Simulation summary

According to r2SCAN meta-GGA, Pb3Sn2Se2Te3 (R3m) has a unit-cell volume (hexagonal axes) of 949.4 Å³ and a number of formula units Z of 3.

At the r²SCAN+rVV10 level, DySb (Fm-3m, No. 225) shows a unit-cell volume of 234.2 Å³, a number of formula units Z of 4 and a volume per atom of 29.27 Å³.

At the MACE-MPA-0 (machine-learned potential) level, Te3MoO12 (P4/m, No. 83) shows a unit-cell volume (Z = 1) of 214.2 Å³.

At the r²SCAN+rVV10 level, Bi10PdO9Br10 (P-4, No. 81) shows a unit-cell volume (Z = 1) of 646.5 Å³.

At the MACE-MPA-0 (machine-learned potential) level, NaAgO (I4/mmm, No. 139) shows a unit-cell volume (Z = 8) of 440.0 Å³.

At the vdW-DF level, Cd2SeTe (R-3m, No. 166) shows a unit-cell volume (hexagonal axes) of 337.1 Å³, a number of formula units Z of 3 and a volume per atom of 28.10 Å³.

At the r2SCAN meta-GGA level, Hf2AlN3 (Immm, No. 71) shows a unit-cell volume (Z = 2) of 127.8 Å³.

At the r²SCAN+rVV10 level, Cu2ZnMnTe4 (I-42m, No. 121) shows a unit-cell volume of 427.7 Å³ and a number of formula units Z of 2.

At the r²SCAN+rVV10 level, AgBIF4 (C2/m) shows a unit-cell volume (28 atoms) of 454.4 Å³.

At the MACE-MPA-0 (machine-learned potential) level, LaNiIn (P-62m, No. 189) shows a unit-cell volume (9 atoms) of 202.9 Å³ and a volume per atom of 22.55 Å³.

At the r2SCAN meta-GGA level, Rb2MgBr2Cl2 (I4/mmm) shows a unit-cell volume of 431.1 Å³, a number of formula units Z of 2 and a volume per atom of 30.80 Å³.

According to PET-OMAD-S (machine-learned potential), TaN (P6_3mc, No. 186) has a unit-cell volume of 51.10 Å³, a number of atoms in the cell of 4 and a volume per atom of 12.77 Å³.

According to r2SCAN meta-GGA, In7NAs6 (R3m) has a unit-cell volume (hexagonal axes, Z = 3) of 1115 Å³ and a volume per atom of 26.55 Å³.

At the r2SCAN meta-GGA level, HfPtAl (P-62m, No. 189) shows a unit-cell volume (9 atoms) of 156.5 Å³.

At the GFN1-xTB (tight binding) level, Al4P3Bi (R3m, No. 160) shows a unit-cell volume (hexagonal axes) of 593.9 Å³ and a number of formula units Z of 3.

At the r²SCAN+rVV10 level, KBa4Nb3S12 (P1, No. 1) shows a unit-cell volume (40 atoms) of 1230 Å³.